First-principles data

| crystal | symmetry | functional | volume of the conventional unit cell [Å³] | number of atoms in the cell |
|---|---|---|---|---|
| ZrSr2Cl8 | P21/c | r2SCAN+rVV10 | 595.8 | 22 |
| Zn2SSe | P3m1 | Stillinger-Weber (force field) | 85.71 | 4 |